First-principles data

Mg3 Mo1 O6 (space group R$\bar{3}$) | r²SCAN+U | crystal density 4.06 g/cc | decomposition energy (negative if stable) 58 meV atom⁻¹
ZnTe(110) contacted by Ti | r²SCAN with HSE06 band edges (remark: this method failed a lab check: a barrier's change between two contacts on one III–V crystal; this method failed a lab check: a barrier's change between two nitrides or other such compounds on Si or Ge) | Schottky barrier Φ$_n$ 0.791 eV | Schottky barrier Φ$_p$ 1.17 eV
Am2 O6 Y1 (space group Immm) | r2SCAN | saturation magnetic polarisation J$_s$ 0.92 T | degree of spin polarisation at the Fermi energy 100 %
Mo3 Si4 Tm2(001) (space group P2$_1$/c), top layer a half-occupied layer of Mo, then Tm | r2SCAN | outward displacement of the outermost Mo atoms relative to the slab centre -0.30 Å
tetragonal Gd$_2$Mo$_3$O$_{12}$ | r2SCAN | crystal density 4.47 g/cc | decomposition energy (negative if stable) 10 meV atom⁻¹ | E$_{coh}$ 6.16 eV per atom [experimental value: Gd2Mo3O12 (phase not stated): density 4.6 g/cm³]
O3 Pb1 Zr1 (space group Pbam) | r2SCAN | incompressibility 125 GPa [experimental value: bulk modulus 102 GPa]
Au1 H5 Rb2 (space group I4mm), +3.6% biaxial strain in the (001) plane | PBEsol | elastic strain energy 3.274 meV atom⁻¹ | average in-plane normal stress (+ tensile, − compressive) 0.740 GPa
B2 ScIr (space group Pm$\bar{3}$m), n-type conduction | HSE06 + SOC | thermopower at 900 K for a doping level of 1e+18 cm⁻³ 24 μV/K | thermopower at 900 K for a doping level of 1e+19 cm⁻³ 23 μV/K | thermopower at 900 K for a doping level of 1e+20 cm⁻³ 16 μV/K | thermopower at 900 K for a doping level of 1e+21 cm⁻³ -67 μV/K
C$_{30}$H$_{38}$N$_6$O$_4$ (space group P$\bar{1}$) | r²SCAN+rVV10 shifted to the HSE06 gap | index of refraction at 27° to the a-axis for a wavelength of 589 nm 1.70 | refractive index at 589 nm for light polarized at 49° to b 1.73 | refractive index at 589 nm for light polarized at 42° to b 1.82
Ca5 Ge2 P1 (space group Pbam) | r2SCAN | Ge 4s orbital occupancy per atom 1.7 | germanium 4s band centre (filled states only, Fermi level at zero) -7.51 eV | Ge 4p orbital occupancy per atom 4.2 | germanium 4p band centre (filled states only, Fermi level at zero) -1.13 eV | P 3p orbital occupancy per atom 5.0 | phosphorus 3p band centre (filled states only, Fermi level at zero) -2.25 eV
Ga1 Nb1 Rh2 (space group I4/mmm) | r²SCAN+rVV10 | ΔH$_f$ -0.7 eV per atom
NaVSe2F2 (space group P21) | HSE06 | computed band-gap energy 0.0 eV
defect chalcopyrite MgGa$_2$Se$_4$ | r²SCAN+rVV10 and r²SCAN | dominant Raman mode frequency 134 1/cm | integrated intensity of the strongest Raman line as a percentage of the total 56 | Raman efficiency dS/dΩ of the most intense line 2000 ×10⁻⁹ per cm per sr | Raman efficiency (total) 3600 ×10⁻⁹ per cm per sr | directionally averaged high-frequency permittivity 5.91
Ba3 In1 Rh3 (space group Cmcm) | r2SCAN | plasma energy 2.38 eV | Fermi velocity v$_F$ (rms) 3.39 ×10⁵ m/s | ρ$_{0λ}$ product 31.9 ×10⁻¹⁶ Ω m² | ω$_p$,min 1.94 eV | max. plasma freq. 2.98 eV | ρλ product along the best axis 21.5 ×10⁻¹⁶ Ω m²
Al1 Ni2 O4 (space group Fd$\bar{3}$m) | r2SCAN (remark: the magnetic order is undecided) | net magnetization 0.4 Bohr magnetons per atom
Ga1 O8 Sb2 Tl1 (space group Cmmm) | r2SCAN | c-axis electron effective mass 0.18 m_0 | electron mass parallel to the a-axis 0.20 m_0 | electron mass parallel to the b-axis 0.26 m_0
I1 Na1 Ni1 O6 (space group P312) | derived from AMSET without the carriers' screening of phonons (r²SCAN's bands fitted to HSE06's, with spin-orbit coupling), and from the phonons' Boltzmann equation (r²SCAN+U) | n-type zT_max at 600 K with κ$_{lat}$ extrapolated from 300 K 0.024
ordered In$_{0.25}$Ga$_{0.75}$As (space group Pm) | HSE06 | ΔH$_f$ -0.4 eV per atom
In1 N4 P1 Zn2 (space group Pmn2$_1$), n-type conduction | r²SCAN + SOC | thermopower at 600 K for a doping level of 1e+18 cm⁻³ -415 μV/K | thermopower at 600 K for a doping level of 1e+19 cm⁻³ -224 μV/K | thermopower at 600 K for a doping level of 1e+20 cm⁻³ -78 μV/K
Fe1 Mg14 Zn1 (space group P$\bar{6}$m2) | r2SCAN | number of electrons outside the atoms per formula unit 1.58
ordered In$_{0.5}$Ga$_{0.5}$P$_{0.5}$As$_{0.5}$ (space group P222$_1$), selenium dopant on an arsenic site (Se$_\text{As}$), 1 in 8 | optB88-vdW (remark: doubtful: it includes the strain energy of another functional's geometry) | ΔE$_{sub}$ 0.1 eV
Br5 La1 Pb1 (space group P2$_1$/m) | r²SCAN+rVV10 | E_above_hull 66 meV atom⁻¹ | E$_{coh}$ 3.81 eV per atom | crystal density 5.28 g/cc | energy of formation including the spin-orbit interaction -1.658 eV per atom
Co1 Nb1 Pd1 (space group Cmcm) | r2SCAN | optical dielectric constant (real part, 633 nm) 11 | dielectric loss factor ε″ at 633 nm wavelength 30
Ag1 S1 Sc1 Se1 (space group R3m), n-type conduction | HSE06 + SOC | thermopower at 300 K for a doping level of 1e+18 cm⁻³ -597 μV/K | thermopower at 300 K for a doping level of 1e+19 cm⁻³ -399 μV/K | thermopower at 300 K for a doping level of 1e+20 cm⁻³ -207 μV/K | thermopower at 300 K for a doping level of 1e+21 cm⁻³ -61 μV/K